First-principles data

## C7H3BaNO4 in C2/c
r2SCAN+rVV10 shifted to the HSE06 gap results
direct-transition absorption onset at α = 1 × 10⁴ cm⁻¹: 4.60 eV
calculated onset–gap separation (E_onset − E_gap): 0.14 eV
direct-transition absorption onset at α = 10 × 10⁴ cm⁻¹: 4.84 eV
α_dir(589 nm): 0.00 per μm
theoretical maximum power conversion efficiency of a 0.5 μm thick solar cell from direct absorption: 0.0 %

## polar orthorhombic ZrO2, arsenic in an interstitial position
HSE06 hybrid DFT results
charge-state transition level (5+/3+) referenced to the VBM: 2.34 eV
charge-state transition level (5+/3+) under the CBM: 3.16 eV
charge-state transition level (3+/1+) referenced to the VBM: 3.01 eV
charge-state transition level (3+/1+) under the CBM: 2.50 eV
charge-state transition level (1+/3−) referenced to the VBM: 3.80 eV
charge-state transition level (1+/3−) under the CBM: 1.70 eV